{"compound": "NiGaCm3S7", "space_group": "P63", "method": "DFT (r2SCAN)", "net moment [μB per formula unit]": 0.00}